Simulation summary

We ran r2SCAN+rVV10 on monoclinic C2H2N6 in P2_1/c, No. 14 and found that its nearest neighbours (H–N) is 1.03 Å, its nearest neighbours (N–N) is 1.32 Å and its nearest neighbours (C–N) is 1.35 Å.
We ran DFT-r2SCAN on tetragonal Hf2NbRh in P4/mmm, No. 123 and found that its nearest neighbours (Hf–Nb) is 2.87 Å and its nearest neighbours (Hf–Rh) is 2.87 Å.